First-principles data

With WC, we obtain for orthorhombic Nb4TiN5 (Amm2) (remark: doubtful: it includes the strain energy of another functional's geometry) an E_f of -1.39 eV per atom.

Calculations on ScZr2Pt2 (I4/mmm) with DFT-r2SCAN yield an elastic shear modulus of 50 GPa and a modulus of elasticity of 134 GPa.